| formula | space group | method | result |
|---|---|---|---|
| hexagonal Mo₂AsP | P6̄m2, #187 | PBE | volume of the conventional unit cell (4 atoms) 61.70 Å³ |
| orthorhombic RaMg₂SeS₂ | Immm, #71 | PBEsol | volume of the unit cell 292.0 Å³; number of atoms in the cell 12; volume per atom 24.33 Å³ |
| cubic Rb₂LiAlH₆ | Fm3̄m, #225 | r2SCAN | unit cell volume 523.2 Å³; number of atoms in the cell 40 |
| Sn2Pb3GeTe6 | P1 | r2SCAN | volume of the unit cell 403.3 Å³; number of formula units Z 1 |
| AlGaSbBi | I212121 | PET-OMat-S+D3(BJ) (machine-learned potential) | volume of the unit cell 489.0 Å³; number of formula units Z 4; volume per atom 30.56 Å³ |
| V4NiRh4 | I4/mmm | r2SCAN | unit cell volume 237.1 Å³; number of formula units Z 2 |
| Zn3S2Se | Imm2 | Stillinger-Weber (force field) | cell volume V 252.2 Å³; number of atoms in the cell 12 |
| β-V2N | P-31m | PET-OMat-S (machine-learned potential) | volume of the conventional unit cell (9 atoms) 94.97 Å³ |